With r²SCAN+rVV10, we obtain for C2H5N4O3PZn (space group C2/c) an EFG tensor eigenvalue Vzz for Zn of 1.76 ×10²¹ V/m², an asymmetry parameter of the electric field gradient at Zn of 0.71, a Zn NQCC (absolute value) of 5.20 MHz, a max. NQR freq. (Zn) of 1.44 MHz, an EFG tensor eigenvalue Vzz for P of -1.62 ×10²¹ V/m² and an asymmetry parameter of the electric field gradient at P of 0.89.

Calculations on AlVZr (space group P4mm) with r2SCAN meta-GGA yield a ΔEf of -0.3 eV atom⁻¹.